Calculated properties

Task: estimate the r2SCAN+rVV10 result for I41/amd ZrSiO4(100) on Imma Ca3GeO(110).
Answer: ideal work of separation 1.63 J m-2, minimum interfacial distance 2.00 Å and interfacial dipole 0.702 eV

Q: What does r2SCAN+rVV10 with HSE06 band edges give for the cubic BaS (100)/orthorhombic Ca$_{3}$GeO (121) heterointerface, coincidence cell 3?
A: The valence band offset (BaS relative to Ca$_{3}$GeO) is -3.48 eV and the conduction band offset (BaS relative to Ca$_{3}$GeO) is -1.02 eV.